Crystal & Space group & System & Method & Calculated band-gap energy [eV] \\
\hline
KInTe$_2$ & I4/mcm & - & r²SCAN & 1.36 \\
NaMgAs & P4/nmm & - & PBEsol & 1.00 \\
beta-strontium cyanamide & R$\bar{3}$m & - & HSE06 & 4.38 \\
ordered Hf$_{0.5}$Zr$_{0.5}$O$_2$ & Cmmm & applied [100]–[010] shear of +6.75% & GW (G0W0 from PBE) & 5.13 \\